Simulation summary

N12 predicts that AuAg$_2$Sn [P4/mmm] has a mean density of states in a window of roughly ±0.2 eV centred on E$_F$ of 0.304 states/eV per atom, a mean magnitude of the group velocity on the Fermi surface of 11.32 10⁵ m/s, a polarization-averaged intraband plasma energy of 7.921 eV, a Drude plasma frequency for light polarized in the basal plane of 8.064 eV, a bare c-axis plasma frequency ω$_p$,c of 7.625 eV and a (ρλ)_avg over directions of 9.666 10⁻¹⁶ Ω m². PBEsol gives TaAu$_4$ [I4/m] a mean density of states in a window of roughly ±0.2 eV centred on E$_F$ of 0.726 states/eV per atom, a modulus of rigidity (Hill average) of 30.63 GPa, a VRH-averaged elastic modulus E of 87.37 GPa, a C$_{11}$ of 234.9 GPa, a C$_{12}$ of 188.1 GPa and a C$_{13}$ of 175.7 GPa.